Task: estimate the r2SCAN result for CaBiS₂Br in C2/m.
Answer: unit cell volume 552.2 Å³ and number of formula units Z 4

Task: estimate the PBE result for Li₂SnTeO₆ in Pnn2.
Answer: unit cell volume (20 atoms) 228.2 Å³

Q: What does r2SCAN give for Co₂IrPt in R3̄m?
A: The unit cell volume (hexagonal axes, Z = 3) is 157.7 Å³.

Task: estimate the vdW-DF3-opt2 result for Xe in P6₃/mmc.
Answer: cell volume V 114.2 Å³ and number of atoms in the cell 2

Q: What does SevenNet-l3i5+D3(BJ) (machine-learned potential) give for HfZrCl₈ in P2?
A: The unit cell volume (10 atoms) is 275.0 Å³ and the volume per atom is 27.50 Å³.

Task: estimate the PBEsol result for Co₆SiGe₃ in Cm.
Answer: unit cell volume 242.4 Å³, number of formula units Z 2 and volume per atom 12.12 Å³

Task: estimate the PET-MAD-S 1.6+D3(BJ) (machine-learned potential) result for AgAu₂PSe₄ in I4̄2m.
Answer: unit cell volume 385.1 Å³, number of atoms in the cell 16 and volume per atom 24.07 Å³

Q: What does PBEsol give for Cu₁₀CoNi in I4/mmm?
A: The unit cell volume (Z = 2) is 267.9 Å³.

Task: estimate the SevenNet-0 (machine-learned potential) result for Sr₂ZnCdC₄N₈ in Amm2.
Answer: unit cell volume 509.6 Å³ and number of atoms in the cell 32

Task: estimate the r2SCAN+D3(BJ) result for BiTeBr in P6₃mc.
Answer: cell volume (Z = 2) 211.5 Å³ and volume per atom 35.26 Å³

Q: What does PBE give for AgInNI in C2?
A: The cell volume V (Z = 4) is 401.8 Å³.

Task: estimate the MACE-MPA-0 (machine-learned potential) result for Ti4Ni4GeSi3 in Pm.
Answer: unit cell volume 161.7 Å³ and number of atoms in the cell 12

Task: estimate the PBE0 result for BiVO₂(SeO₃)₂ in P2₁/c.
Answer: cell volume V (96 atoms) 1380 Å³ and volume per atom 14.37 Å³

Q: What does r2SCAN give for Zn₂SiO₄ in P2₁/c?
A: The unit cell volume (Z = 4) is 297.6 Å³.

Q: What does LDA give for CuInAsCl in R3m?
A: The cell volume (hexagonal axes, Z = 3) is 229.3 Å³ and the volume per atom is 19.11 Å³.

Q: What does PET-OMat-S (machine-learned potential) give for SiGe in Cmc2₁?
A: The cell volume is 175.6 Å³, the number of formula units Z is 4 and the volume per atom is 21.95 Å³.